Calculated properties

Formula & Symmetry & Case & Functional & Remark & Result \\
\hline
orthorhombic PdNiAuIn & Pmmm, no. 47 & -2% biaxial strain in the (001) plane & HSE03 & doubtful & mean Fermi velocity 6.321 10⁵ m/s \\
tetragonal W2RuPt & P4/mmm, no. 123 & - & SCAN & - & mean Fermi velocity 6.963 10⁵ m/s \\
L10 AuCu & P4/mmm, no. 123 & +1.6% uniaxial strain along [110] & TPSS & doubtful & mean Fermi velocity 9.866 10⁵ m/s \\
Ca2PtB & R3m & - & rev-vdW-DF2 & doubtful & mean Fermi velocity 3.419 10⁵ m/s \\
tetragonal TaZr2 & I4/mmm, no. 139 & - & HSE06 & doubtful & mean Fermi velocity 3.261 10⁵ m/s \\
TlSb2 & P6/mmm & on the lattice of TlBi2 & PBEsol+SOC & doubtful & mean Fermi velocity 8.867 10⁵ m/s \\
cubic TaRu2In & Fm-3m, no. 225 & - & OFR2 & - & mean Fermi velocity 2.504 10⁵ m/s \\
tetragonal LiNbPt2 & P4/mmm, no. 123 & -1% biaxial strain in the (001) plane & BEEF-vdW & doubtful & mean Fermi velocity 5.250 10⁵ m/s; energy relative to the unstrained cell 1.660 meV/atom \\
trigonal AuNiSn2 & P3m1, no. 156 & on the lattice of AuNiIn2 & PBEsol & doubtful & mean Fermi velocity 5.987 10⁵ m/s \\
cubic GaAg3 & Pm-3m, no. 221 & - & rev-vdW-DF2 & doubtful & mean Fermi velocity 11.17 10⁵ m/s \\
tetragonal PtCoGeSi & P4mm, no. 99 & on the lattice of PtTiGeSi & PBEsol & - & mean Fermi velocity 2.883 10⁵ m/s; largest spin moment on one atom 0.099 μB \\
B11 TiAg & - & +0.8% uniaxial strain along [110] & PBEsol & doubtful & mean Fermi velocity 3.744 10⁵ m/s \\